VAgAl (space group P4/nmm)
functional: r2SCAN
absorptive part of the interband relative permittivity at 3 eV: 17
absorptive part of the interband relative permittivity at 5 eV: 11

V₃Mo₂Fe (space group P4/mmm)
functional: r2SCAN
absorptive part of the interband relative permittivity at 3 eV: 22
absorptive part of the interband relative permittivity at 5 eV: 13

SrGaSi (space group Pmmm)
functional: r2SCAN
absorptive part of the interband relative permittivity at 3 eV: 12
absorptive part of the interband relative permittivity at 5 eV: 7.5

BaSn₂Sb₂ (space group I4/mmm)
functional: r²SCAN+rVV10
absorptive part of the interband relative permittivity at 3 eV: 16
absorptive part of the interband relative permittivity at 5 eV: 6.8

Mg₂RhPt (space group P4/mmm)
functional: r2SCAN
absorptive part of the interband relative permittivity at 0.5 eV: 41
absorptive part of the interband relative permittivity at 0.75 eV: 41
absorptive part of the interband relative permittivity at 1 eV: 31
absorptive part of the interband relative permittivity at 1.25 eV: 23
absorptive part of the interband relative permittivity at 1.5 eV: 22
absorptive part of the interband relative permittivity at 2 eV: 15

Ca₂Zn₂Al₃ (space group C2/m)
functional: r2SCAN
absorptive part of the interband relative permittivity at 0.5 eV: 74
absorptive part of the interband relative permittivity at 0.75 eV: 41
absorptive part of the interband relative permittivity at 1 eV: 27
absorptive part of the interband relative permittivity at 1.25 eV: 25
absorptive part of the interband relative permittivity at 1.5 eV: 24
absorptive part of the interband relative permittivity at 2 eV: 23

LiRuPdSi (space group F4̄3m)
functional: r2SCAN
absorptive part of the interband relative permittivity at 0.5 eV: 18
absorptive part of the interband relative permittivity at 0.75 eV: 15
absorptive part of the interband relative permittivity at 1 eV: 15
absorptive part of the interband relative permittivity at 1.25 eV: 17
absorptive part of the interband relative permittivity at 1.5 eV: 22
absorptive part of the interband relative permittivity at 2 eV: 15

SrCa₃Pt (space group Cmmm)
functional: r2SCAN
absorptive part of the interband relative permittivity at 0.5 eV: 79
absorptive part of the interband relative permittivity at 0.75 eV: 43
absorptive part of the interband relative permittivity at 1 eV: 29
absorptive part of the interband relative permittivity at 1.25 eV: 19
absorptive part of the interband relative permittivity at 1.5 eV: 13
absorptive part of the interband relative permittivity at 2 eV: 7.1

Cu₂Au₃ (space group I4/mmm)
functional: r2SCAN
absorptive part of the interband relative permittivity at 3 eV: 7.6
absorptive part of the interband relative permittivity at 5 eV: 5.1

CaY₅Pd₆ (space group Immm)
functional: r2SCAN
absorptive part of the interband relative permittivity at 3 eV: 5.6
absorptive part of the interband relative permittivity at 5 eV: 9.6

Mg2Sb (space group C2/m)
functional: r2SCAN
absorptive part of the interband relative permittivity at 3 eV: 17
absorptive part of the interband relative permittivity at 5 eV: 6.2

Pd₃In₂S₂ (space group R3̄m)
functional: r2SCAN
absorptive part of the interband relative permittivity at 3 eV: 7.7
absorptive part of the interband relative permittivity at 5 eV: 5.7